1. alpha-quartz silicon dioxide (SiO2): a learned potential, harmonic, on a structure that the potential relaxed and DFT didn't MLIP ratio of the top to the bottom of the first phonon gap (1 if gapless) 1.02, vibrational zero-point energy calculated with a machine learning force field 107.0 meV atom⁻¹, vibrational entropy at 298 K by a learned potential 40.5 J/(mol K) [lab value: standard entropy = 41.84 J/(mol K) (alpha, 298 K)]
2. Ba3P4 in Fdd2, orthorhombic: a learned potential, harmonic, on a structure that the potential relaxed and DFT didn't MLIP ratio of the top to the bottom of the first phonon gap (1 if gapless) 1.04, vibrational zero-point energy calculated with a machine learning force field 31.1 meV atom⁻¹, vibrational entropy at 298 K by a learned potential 250.6 J/(mol K)
3. GdIn2O4 in Cm, monoclinic: PET-OMat, harmonic, on a structure that the potential relaxed and DFT didn't MLIP ratio of the top to the bottom of the first phonon gap (1 if gapless) 1, vibrational zero-point energy calculated with a machine learning force field 50.5 meV atom⁻¹, vibrational entropy at 298 K by a learned potential 177.8 J/(mol K)
4. copper(II) niobate (CuNb2O6) in P2_1/c, monoclinic, element: Cu: a learned potential, harmonic, on a structure that the potential relaxed and DFT didn't MLIP ratio of the top to the bottom of the first phonon gap (1 if gapless) 1.03, vibrational zero-point energy calculated with a machine learning force field 69.0 meV atom⁻¹, vibrational entropy at 298 K by a learned potential 170.1 J/(mol K), average vibrational frequency of Cu from a machine-learning potential 189 cm-1